- TbCoO3 (space group Pnma): r²SCAN+U shifted to the HSE06 gap refractive index at 589 nm (along a) 2.52, refractive index at 589 nm (along b) 2.46, refractive index at 589 nm (along c) 2.47
- Li2BaS2 (space group I4/mmm): r²SCAN shifted to the HSE06 gap refractive index at 589 nm (across c) 2.22, refractive index at 589 nm (along c) 2.23